First-principles data

r²SCAN predicts that ZrTaN (space group No. 129) has a total magnetic moment per atom of 0.00 μ_B/atom.